Formula	Symmetry	Functional	Remark	E_f [eV/atom]	experiment
SnKSb	#186	HSE06+D3	-	-0.39	-
HfTe2	#186	LDA	doubtful: it includes the strain energy of another functional's geometry	-0.78	-
Ga4InAs5	#160	vdW-DF3-opt2	doubtful: it includes the strain energy of another functional's geometry	-0.27	-
Al3Ga4Ag2	#12	r2SCAN	-	0.06	-
Th3N4	#166	BEEF-vdW, with its ensemble's spread	-	-1.59	formation enthalpy = -1300 kJ/mol (298 K)
CdZn2CuSc3Si2	#38	PBEsol	-	-0.57	-
Am9O16	#2	r2SCAN	-	-3.19	-
BN	P-6m2	rVV10	-	-1.32	BN (hexagonal, P63/mmc): formation enthalpy = -254.4 kJ/mol (298 K)
pyrochlore iridate Ir2Y2O7	-	r2SCAN	-	-2.31	-
orthorhombic YF3	-	SCAN	-	-4.51	formation enthalpy = -1718.8 kJ/mol (298 K)
quadruple perovskite Cr4Cu3CeO12	-	r2SCAN+U	-	-2.04	-
Li2MgCdBi2	P-4m2	r2SCAN+rVV10	-	-0.42	-
MgSmCsSe3	#63	r2SCAN	-	-1.84	-
Zn3HgS3Te	#160	HSE06	doubtful: it includes the strain energy of another functional's geometry	-0.65	-
CrCs3H6	#225	r2SCAN	-	-0.28	-
Sr2AsN2	#12	r2SCAN	-	-0.82	-
rocksalt SnS	#225	r2SCAN	-	-0.39	SnS (Pnma): formation enthalpy = -100 kJ/mol (298 K)
Bi4Sn2GaAg	#156	r2SCAN+rVV10	-	0.04	-
In4Sr3Ge2	#12	PBEsol	-	-0.48	-
Sn3AuSr2	#69	r2SCAN	-	-0.68	-
LiCuHg2Br6	P1	r2SCAN+rVV10	-	-0.73	-
AlPd2Pt	#123	HSE06	-	-0.77	-
HgTe2	P3221	r2SCAN+rVV10	-	-0.07	-
VRhIn2Zn2O9	#12	HSE06	-	-1.60	-